GGA-PBEsol run on HfTa₂N (P4/nmm, No. 129), at p = 6 GPa finished: lowest optical phonon frequency at Γ (imaginary shown as negative) = 72.90 1/cm
r²SCAN with spin–orbit coupling run on LaTe₃ (Cmcm, No. 63) (remark: The undoped crystal's own electrons and holes change the coefficient by 10 μV/K or more up to 10²¹ per cm³ at 300 K, up to 10²¹ at 600 K and up to 10²¹ at 900 K, and the second set's often at heavier doping and lower temperature too. Those values, of which some even have their sign reversed, hang on the overlap, and on giving electrons and holes the same relaxation time. r2SCAN can close a real gap. HSE06 gives these bands no gap) finished: intrinsic S at room temperature = -2 μV K⁻¹, intrinsic S at 600 K = -4 μV K⁻¹
r²SCAN+U run on Sr₂CrO₄Cl (Pbcm, No. 57) (remark: without LO-TO splitting) finished: ω_max(Γ) = 876 1/cm
r²SCAN run on InGa₂ (P6₃/mmc, No. 194) finished: absorptive part of the interband relative permittivity at 0.5 eV = 232, absorptive part of the interband relative permittivity at 0.75 eV = 132, absorptive part of the interband relative permittivity at 1 eV = 78, absorptive part of the interband relative permittivity at 1.25 eV = 66, absorptive part of the interband relative permittivity at 1.5 eV = 42, absorptive part of the interband relative permittivity at 2 eV = 16